First-principles data

## non-crystalline Ge₅₀Se₂₁Si₁₄Te₁₅
r2SCAN+rVV10 results
remark: a learned potential made the glass
isochoric specific heat capacity from harmonic phonons at 100 K: 0.210 J/(g K)
isochoric specific heat capacity from harmonic phonons at 150 K: 0.257 J/(g K)
isochoric specific heat capacity from harmonic phonons at 200 K: 0.282 J/(g K)
isochoric specific heat capacity from harmonic phonons at 250 K: 0.297 J/(g K)
isochoric specific heat capacity from harmonic phonons at 300 K: 0.305 J/(g K)
isochoric specific heat capacity from harmonic phonons at 400 K: 0.315 J/(g K)

## amorphous Ta61Co22Al9Si8
DFT-r2SCAN results
remark: a learned potential made the glass; some cells are partly ordered
isochoric specific heat capacity from harmonic phonons at 100 K: 0.124 J/(g K)
isochoric specific heat capacity from harmonic phonons at 150 K: 0.153 J/(g K)
isochoric specific heat capacity from harmonic phonons at 200 K: 0.168 J/(g K)
isochoric specific heat capacity from harmonic phonons at 250 K: 0.177 J/(g K)
isochoric specific heat capacity from harmonic phonons at 300 K: 0.182 J/(g K)
isochoric specific heat capacity from harmonic phonons at 400 K: 0.187 J/(g K)

## non-crystalline Hf₀.₇Nb₀.₃O₂.₁₅
r2SCAN+rVV10 results
remark: a learned potential made the glass
isochoric specific heat capacity from harmonic phonons at 500 K: 0.373 J/(g K)
isochoric specific heat capacity from harmonic phonons at 600 K: 0.386 J/(g K)

## a-B₁₀Co₅Fe₇₅P₁₀
DFT-r2SCAN results
remark: a learned potential made the glass
isochoric specific heat capacity from harmonic phonons at 100 K: 0.240 J/(g K)
isochoric specific heat capacity from harmonic phonons at 150 K: 0.338 J/(g K)
isochoric specific heat capacity from harmonic phonons at 200 K: 0.393 J/(g K)
isochoric specific heat capacity from harmonic phonons at 250 K: 0.426 J/(g K)
isochoric specific heat capacity from harmonic phonons at 300 K: 0.447 J/(g K)
isochoric specific heat capacity from harmonic phonons at 400 K: 0.471 J/(g K)

## non-crystalline Ge₁₁In₁₄Te₇₅
r2SCAN+rVV10 results
remark: a learned potential made the glass
isochoric specific heat capacity from harmonic phonons at 100 K: 0.172 J/(g K)
isochoric specific heat capacity from harmonic phonons at 150 K: 0.190 J/(g K)
isochoric specific heat capacity from harmonic phonons at 200 K: 0.197 J/(g K)
isochoric specific heat capacity from harmonic phonons at 250 K: 0.201 J/(g K)
isochoric specific heat capacity from harmonic phonons at 300 K: 0.203 J/(g K)
isochoric specific heat capacity from harmonic phonons at 400 K: 0.205 J/(g K)

## non-crystalline In₀.₈₉Si₀.₁₁O₁.₅₅₅
r2SCAN+rVV10 results
remark: a learned potential made the glass
isochoric specific heat capacity from harmonic phonons at 500 K: 0.439 J/(g K)
isochoric specific heat capacity from harmonic phonons at 600 K: 0.453 J/(g K)

## non-crystalline Ge₁₀Si₃₇Te₅₃
r2SCAN+rVV10 results
remark: a learned potential made the glass
isochoric specific heat capacity from harmonic phonons at 500 K: 0.283 J/(g K)
isochoric specific heat capacity from harmonic phonons at 600 K: 0.286 J/(g K)

## non-crystalline Ti₀.₈₅Bi₀.₀₈Si₀.₀₇O₁.₉₆
r2SCAN+rVV10 results
remark: a learned potential made the glass
isochoric specific heat capacity from harmonic phonons at 100 K: 0.218 J/(g K)
isochoric specific heat capacity from harmonic phonons at 150 K: 0.349 J/(g K)
isochoric specific heat capacity from harmonic phonons at 200 K: 0.453 J/(g K)
isochoric specific heat capacity from harmonic phonons at 250 K: 0.532 J/(g K)
isochoric specific heat capacity from harmonic phonons at 300 K: 0.591 J/(g K)
isochoric specific heat capacity from harmonic phonons at 400 K: 0.669 J/(g K)

## non-crystalline (TeO₂)₀.₆₅(Li₂O)₀.₁₅(ZnO)₀.₂
r2SCAN+rVV10 results
remark: a learned potential made the glass
isochoric specific heat capacity from harmonic phonons at 100 K: 0.211 J/(g K)
isochoric specific heat capacity from harmonic phonons at 150 K: 0.295 J/(g K)
isochoric specific heat capacity from harmonic phonons at 200 K: 0.358 J/(g K)
isochoric specific heat capacity from harmonic phonons at 250 K: 0.404 J/(g K)
isochoric specific heat capacity from harmonic phonons at 300 K: 0.438 J/(g K)
isochoric specific heat capacity from harmonic phonons at 400 K: 0.481 J/(g K)

## non-crystalline C₀.₈₅B₀.₁Si₀.₀₅ (3.046 g/cm3)
r2SCAN+rVV10 results
remark: a learned potential made the glass
isochoric specific heat capacity from harmonic phonons at 500 K: 1.24 J/(g K)
isochoric specific heat capacity from harmonic phonons at 600 K: 1.40 J/(g K)

## a-Al₁₉Cu₅₅Fe₂₁P₅
DFT-r2SCAN results
remark: a learned potential made the glass; some cells are partly ordered
isochoric specific heat capacity from harmonic phonons at 500 K: 0.455 J/(g K)
isochoric specific heat capacity from harmonic phonons at 600 K: 0.459 J/(g K)

## ZnSiGeO$_{x}$ glass (Zn:Si:Ge = 57:30:13)
r2SCAN+rVV10 results
remark: a learned potential made the glass
isochoric specific heat capacity from harmonic phonons at 500 K: 0.665 J/(g K)
isochoric specific heat capacity from harmonic phonons at 600 K: 0.694 J/(g K)

## amorphous Zr76Y24 oxide
r2SCAN+rVV10 results
remark: a learned potential made the glass
isochoric specific heat capacity from harmonic phonons at 500 K: 0.536 J/(g K)
isochoric specific heat capacity from harmonic phonons at 600 K: 0.552 J/(g K)

## AlHfSiLaO$_{x}$ glass (Al:Hf:Si:La = 54:26:12:8)
r2SCAN+rVV10 results
remark: a learned potential made the glass
isochoric specific heat capacity from harmonic phonons at 500 K: 0.555 J/(g K)
isochoric specific heat capacity from harmonic phonons at 600 K: 0.581 J/(g K)

## a-B₂₀Co₄₂Fe₃₈
DFT-r2SCAN results
remark: a learned potential made the glass
isochoric specific heat capacity from harmonic phonons at 100 K: 0.230 J/(g K)
isochoric specific heat capacity from harmonic phonons at 150 K: 0.327 J/(g K)
isochoric specific heat capacity from harmonic phonons at 200 K: 0.385 J/(g K)
isochoric specific heat capacity from harmonic phonons at 250 K: 0.422 J/(g K)
isochoric specific heat capacity from harmonic phonons at 300 K: 0.446 J/(g K)
isochoric specific heat capacity from harmonic phonons at 400 K: 0.474 J/(g K)

## non-crystalline Cu₂₇Mo₂₆N₁₆Zr₃₁
DFT-r2SCAN results
remark: a learned potential made the glass
isochoric specific heat capacity from harmonic phonons at 500 K: 0.330 J/(g K)
isochoric specific heat capacity from harmonic phonons at 600 K: 0.334 J/(g K)